Calculated properties

tetragonal CaHBr (P4/nmm) by the Bethe-Salpeter equation (on r²SCAN's bands) => BSE binding energy of the lowest singlet exciton 0.523 eV, E(first non-dark singlet) − E(S1) 44 meV, E(S1) − E(T1) 447.1 meV
monoclinic V2Ca3O8 (C2/m) by the Bethe-Salpeter equation (on r²SCAN's bands) => BSE binding energy of the lowest singlet exciton 1.945 eV, E(S1) − E(T1) 312.5 meV, lowest bright exciton oscillator strength for optimally polarised light 1.76 per nm³, total oscillator strength per unit volume of the lowest-energy bright exciton 0.59 per nm³, E(first non-dark singlet) − E(S1) 0.000 meV, energy separation from S1 to the first bright excitonic state 343 meV
orthorhombic SrSeO3 (Pnma) by the Bethe-Salpeter equation (on r²SCAN's bands) => BSE binding energy of the lowest singlet exciton 1.269 eV, E(S1) − E(T1) 810.3 meV, lowest bright exciton oscillator strength for optimally polarised light 3.1 per nm³, total oscillator strength per unit volume of the lowest-energy bright exciton 1.04 per nm³, E(first non-dark singlet) − E(S1) 0.000 meV, energy separation from S1 to the first bright excitonic state 0.000 meV